Computed values

We ran r2SCAN meta-GGA on tetragonal Cu4Au5Al [P4/mmm] and found that its absorption of a small sphere in water (400 to 700 nm) is 25 μm²/μm³ and its absorption of a small sphere in water (700 to 1350 nm) is 1.5 μm²/μm³.
When orthorhombic Ag3SF6 [Cmc21] is calculated with r²SCAN+rVV10, the absorption of a small sphere in water (400 to 700 nm) is 8.5 μm²/μm³ and the absorption of a small sphere in water (700 to 1350 nm) is 12 μm²/μm³.
When Hf3VFe4 [P4/mmm] is calculated with r2SCAN meta-GGA, the absorption of a small sphere in water (400 to 700 nm) is 12 μm²/μm³ and the absorption of a small sphere in water (700 to 1350 nm) is 5.5 μm²/μm³.
When TlCuTeSe3 [Cmcm] is calculated with r²SCAN+rVV10, the absorption of a small sphere in water (400 to 700 nm) is 16 μm²/μm³ and the absorption of a small sphere in water (700 to 1350 nm) is 3.9 μm²/μm³.